crystal, space group, theory, result
YCoIn2, Cmcm, DFT (PBEsol), volume of the conventional unit cell (Z = 4) 318.7 Å³; volume per atom 19.92 Å³
Y2S2Se, R-3m, r²SCAN+D3(BJ), volume of the unit cell (hexagonal axes) 396.0 Å³; number of formula units Z 3